DFT results

- SbBN2 (space group P3m1, trigonal): rev-vdW-DF2 cell volume V 156.4 Å³, number of formula units Z 3
- rock-salt lutetium bismuthide: PBEsol cell volume V 230.6 Å³, number of formula units Z 4